Computed values

CdCuGeNaS4 (I-4) / HSE06+D3 / volume of the conventional unit cell (Z = 2): 338.9 Å³
BiInTeSe<sub>2</sub> (R3m, no. 160) / DFT-r2SCAN / volume of the conventional unit cell (hexagonal axes): 459.4 Å³ / number of atoms in the cell: 15 / volume per atom: 30.63 Å³
Mg<sub>6</sub>Ni<sub>2</sub>Ag (P-3m1, no. 164) / DFT-PBEsol / volume of the conventional unit cell (Z = 1): 152.9 Å³
NbO<sub>2</sub> (niobium dioxide) (P6<sub>3</sub>/mmc, no. 194) / PBE+D3(BJ) / volume of the conventional unit cell: 72.25 Å³ / number of atoms in the cell: 6
CaAgGa<sub>2</sub>Si (Imm2, no. 44) / PET-OMat-S (machine-learned potential) / volume of the conventional unit cell (10 atoms): 199.0 Å³
1T-titanium diselenide / PBE+D3(BJ) / volume of the conventional unit cell (3 atoms): 61.49 Å³
Ti6IrAg (Pm-3) / MACE-MPA-0 (machine-learned potential) / volume of the conventional unit cell (8 atoms): 128.1 Å³
MgIn3 (Pm-3m) / DFT-r2SCAN / volume of the conventional unit cell (4 atoms): 97.16 Å³
C<sub>2</sub>Si<sub>3</sub> (Imm2, no. 44) / DFT-r2SCAN / volume of the conventional unit cell (Z = 4): 237.4 Å³
Hf<sub>3</sub>TaCN<sub>3</sub> (Pm-3m, no. 221) / SevenNet-l3i5 (machine-learned potential) / volume of the conventional unit cell (8 atoms): 92.67 Å³
WSn2 (P6222) / DFT-r2SCAN / volume of the conventional unit cell (Z = 3): 175.3 Å³
C (carbon) (Fmmm, no. 69) / optB88-vdW / volume of the conventional unit cell: 71.49 Å³ / number of atoms in the cell: 8 / volume per atom: 8.936 Å³